r²SCAN predicts that AlZnAsSe in Pmm2 has a unit cell volume (4 atoms) of 91.32 Å³.

rev-vdW-DF2 gives scandium(III) telluride (Sc₂Te₃) in Fmm2 a cell volume (20 atoms) of 601.0 Å³.

MACE-MPA-0 (machine-learned potential) gives magnesium niobate (MgNb₂O₆) in P4₂/mnm a cell volume of 214.3 Å³ and a number of formula units Z of 2.

r²SCAN predicts that Sr2CuMnO5 in P42/mmc has a cell volume of 438.1 Å³ and a number of atoms in the cell of 36.

GGA-PBEsol gives PNbS₄ in I4̄ a conventional cell volume (Z = 2) of 292.3 Å³.

GGA-PBEsol gives CrZr₈ in I4/mmm a unit cell volume of 373.8 Å³ and a number of atoms in the cell of 18.

r2SCAN+rVV10 predicts that L12 yttrium trialuminide has a unit cell volume (Z = 1) of 75.92 Å³ and a volume per atom of 18.98 Å³.

rev-vdW-DF2 gives CaFAt in P4/nmm a unit cell volume of 157.0 Å³, a number of formula units Z of 2 and a volume per atom of 26.17 Å³.